Computed values

formula, space group, case, theory, transition level ε(+1/0) measured from the VBM [eV], transition level ε(+1/0) measured down from the CBM [eV], transition level ε(0/-1) measured from the VBM [eV], transition level ε(0/-1) measured down from the CBM [eV]
ordered CdSnAs0.5P1.5, C2, vanadium incorporated on the Sn sublattice, r2SCAN+rVV10 with HSE06 band edges, 0.14, 0.83, 0.67, 0.30
beta-Ca3N2, -, N_i center, HSE, 1.17, 0.54, 1.42, 0.30